DFT results

1. TiWO5 (space group Pm): DFT (PBEsol) cell volume 166.3 Å³, number of formula units Z 2, volume per atom 11.88 Å³
2. Cd3Cu (space group Pmm2): DFT (PBEsol) cell volume 71.69 Å³, number of formula units Z 1
3. GaMo3O6 (space group C2/m): r2SCAN meta-GGA cell volume (Z = 4) 556.4 Å³
4. zinc-blende HgTe: PET-OMAD-S (machine-learned potential) cell volume 277.3 Å³, number of atoms in the cell 8